| formula | space group | system | functional | minimum of the magnetic-ion character at the VBM and at the CBM (DMFT, 0 if gapless or if the gap is set by a wide band) [%] | average long-lived magnetic moment of the Mn atoms from DMFT [μ_B] |
|---|---|---|---|---|---|
| Y₂Mn₂O₅ | C2/m | double counting: following, kelvin: 600 | PBEsol+DMFT at 600 K | 11 | 4.8 |